{"formula": "WNb3O8", "sg": "Pm-3m", "xc": "PBEsol+DMFT", "Sommerfeld parameter γ [mJ/(mol K²)]": 107.64}
{"formula": "VMnFeGa", "sg": "P-43m", "xc": "PBEsol+DMFT", "Sommerfeld parameter γ [mJ/(mol K²)]": 31.596}
{"formula": "AlRuNb", "sg": "Cmcm", "case": "with the lattice vectors of ZrRuAl", "xc": "PBEsol+DMFT", "Sommerfeld parameter γ [mJ/(mol K²)]": 4.146}
{"formula": "BaRh2GeP", "sg": "I4mm", "xc": "PBEsol+DMFT", "Sommerfeld parameter γ [mJ/(mol K²)]": 5.260}
{"formula": "Pd3Sc2Mg", "sg": "P4/mmm", "xc": "PBEsol+DMFT", "Sommerfeld parameter γ [mJ/(mol K²)]": 7.140}
{"formula": "MnW2Ti", "sg": "P4/nmm", "xc": "PBEsol+DMFT", "Sommerfeld parameter γ [mJ/(mol K²)]": 5.752}
{"formula": "Co2Pd4Ni3", "sg": "C2/m", "xc": "PBEsol+DMFT", "Sommerfeld parameter γ [mJ/(mol K²)]": 235.62}
{"formula": "Cu3Ti2", "sg": "P4/nmm", "case": "under biaxial strain of +1.2% in the (001) plane", "xc": "PBEsol+DMFT", "Sommerfeld parameter γ [mJ/(mol K²)]": 13.105}
{"formula": "Co3Si2", "sg": "R-3m", "case": "with the lattice vectors of Co3Ge2", "xc": "PBEsol+DMFT", "Sommerfeld parameter γ [mJ/(mol K²)]": 34.190}
{"formula": "IrNb8", "sg": "Fmmm", "xc": "PBEsol+DMFT", "Sommerfeld parameter γ [mJ/(mol K²)]": 19.890}
{"formula": "NbTaHf2C4", "sg": "I4/mmm", "xc": "PBEsol+DMFT", "Sommerfeld parameter γ [mJ/(mol K²)]": 5.760}
{"formula": "SnCu4Ni2Sb7", "sg": "Pm", "xc": "PBEsol+DMFT", "Sommerfeld parameter γ [mJ/(mol K²)]": 14.29}
{"formula": "TaNbGe", "sg": "Fmmm", "case": "-2% uniaxial strain along [001]", "xc": "PBEsol+DMFT", "Sommerfeld parameter γ [mJ/(mol K²)]": 4.230}
{"formula": "MoWTa4", "sg": "P4/mmm", "xc": "PBEsol+DMFT", "Sommerfeld parameter γ [mJ/(mol K²)]": 14.010}
{"formula": "V2CrS4Se2", "sg": "P3m1", "xc": "PBEsol+DMFT", "Sommerfeld parameter γ [mJ/(mol K²)]": 25.830}
{"formula": "Ni2CaSi", "sg": "P63/mmc", "xc": "PBEsol+DMFT", "Sommerfeld parameter γ [mJ/(mol K²)]": 5.988}